Calculated properties

r2SCAN with HSE06 band edges predicts that N_O in SrVO2(SeO3)F in No. 61 (8c site at fractional coordinates (0.23, 0.04, 0.06), growth optimized for forming this defect) (remark: further charges may be stable) has a formation energy with Fermi level in mid gap of 4.13 eV.

r2SCAN with HSE06 band edges gives Ge_Si in Ca2Mg2GeSi in No. 99 (in the growth limit that most favours this defect) a formation energy with Fermi level in mid gap of 0.09 eV.

r2SCAN+rVV10 with HSE06 band edges predicts that N_P in monoclinic GeP in No. 12 (4i site at (0.34, 0, 0.32), under the growth conditions most favorable for the defect) has a formation energy with Fermi level in mid gap of 1.62 eV.

r2SCAN with HSE06 band edges predicts that N on O's site in LiNb3O8 in Cmcm (site 4c at 0 0.79 0.25, in the growth that favours it most) has a formation energy with Fermi level in mid gap of 2.70 eV.